Experimental results

When PbTe (rock-salt, Fm-3m, 8 atoms per cell, single crystal, stoichiometric) is measured, the volume of the unit cell is 270 Å³.